Computed values

crystal; symmetry; system; method; F–host binding energy for a single guest atom [eV]; ΔV on adding one F atom [Å³]; change in the cell's net magnetic moment due to a single fluorine interstitial [μB]
MoN2; P-6m2; interstitial F; r2SCAN; -4.02; 11.1; 1